Computed values

Calculations on LiTiTe₂ (lithium titanium telluride) (space group No. 164) with r²SCAN yield a colour CIELAB (L*) of 65, a colour CIELAB (a*) of -2, a colour CIELAB (b*) of 3 and a colour CIELAB (C*) of 3. Calculations on intermetallic Mo₅W₄Al (space group No. 123) (at the lattice parameters of Ta₅W₄Al) with PBEsol yield a density of states within about 0.2 eV of the Fermi level of 0.774 states/eV per atom, a shear modulus (Hill average) of 87.31 GPa, a Young's modulus (Hill average) of 227.6 GPa, an elastic constant C11 of 341.0 GPa, an elastic constant C12 of 117.4 GPa and an elastic constant C13 of 131.7 GPa. With r²SCAN, we obtain for Ba₂Pd₃Si₅ (barium palladium silicide) (space group No. 72) an energy of formation of -0.59 eV per atom. Calculations on VNiPt (space group Imm2) with r²SCAN yield a states at the Fermi level of 0.77 per eV per atom. With r²SCAN, we obtain for the (100) surface of Fe2Al3Si (space group Fd-3m) (ending in 4 Al over Al) a work function of 4.11 eV. Calculations on CaYMn4Ge4 (space group P4/mmm) with PBEsol+DMFT at 600 K with a fixed double counting, paramagnetic yield a paramagnet's gap by DMFT of 0.0 eV, a largest instantaneous local moment along one axis by DMFT of 3.36 μB and a lasting local moment by DMFT of 3.11 μB. With r²SCAN + spin-orbit coupling, we obtain for mobile electrons in orthorhombic SiAs₂ a Seebeck coefficient at 600 K (doping 1e+18 per cm³) of -596 μV/K, a Seebeck coefficient at 600 K (doping 1e+19 per cm³) of -400 μV/K, a Seebeck coefficient at 600 K (doping 1e+20 per cm³) of -222 μV/K and a Seebeck coefficient at 600 K (doping 1e+21 per cm³) of -100 μV/K. With r²SCAN, we obtain for Bi3ScO7 (space group C2221) a plasma frequency of 0.56 eV, a rms Fermi velocity of 1.78 ×10⁵ m/s, a resistivity times mean free path of 300 ×10⁻¹⁶ Ω m², a lowest plasma frequency of 0.29 eV, a highest plasma frequency of 0.80 eV and a resistivity times mean free path along best axis of 163 ×10⁻¹⁶ Ω m². Calculations on a CdSnAs₂ (101)/CdSnP₂ (101) junction, coincidence cell 3 with HSE06 (remark: not checked against measurements) yield a valence offset (film less substrate) of 0.44 eV and a conduction offset (film less substrate) of -0.58 eV. With r²SCAN+rVV10, we obtain for Rh₂Sr₂GeSi (space group No. 99) an elastic constant (C11) of 132 GPa, an elastic constant (C12) of 47.6 GPa, an elastic constant (C13) of 20.2 GPa, an elastic constant (C33) of 27.9 GPa, an elastic constant (C44) of 23.6 GPa and an elastic constant (C66) of 71.8 GPa. With PBEsol, we obtain for BeAg₂SnS₄ (beryllium silver tin sulfide) (space group No. 121) (remark: doubtful: the gap is so narrow that the bands may be inverted) a mean electron mass of 0.10 electron masses. With r²SCAN, we obtain for Zn₂ZrTiN₄ (zinc zirconium titanium nitride) (space group No. 26) a density of 5.33 g/cm³, an energy above competing phases of 27 meV/atom and a cohesive energy of 5.13 eV/atom. With r²SCAN+rVV10 with HSE06 band edges, we obtain for the point defect O_S in InSiS₃ (space group No. 12) (4i site at (0.31, 0, 0.11), under the growth conditions most favorable for the defect) (remark: further charges may be stable) a formation energy with Fermi level in mid gap of 1.06 eV. With r²SCAN and r²SCAN+rVV10, we obtain for BaCaMgSbAs (space group Cmc21) an electronic permittivity of 8.52, an ionic permittivity of 8.06, a refractive index of 2.92, a birefringence of 0.070, a reflectance below the gap of 0.240 and an electronic polarisability of 26.0 Å³ per formula unit. With HSE06, we obtain for Ca2Al(OH)6Br·2H2O (space group P-1) a calculated least direct gap of 6.04 eV and a calculated band gap with spin-orbit coupling of 5.96 eV. Calculations on AgC₂N₃ (space group No. 63) with LDA yield a mean electron mass of 0.33 electron masses.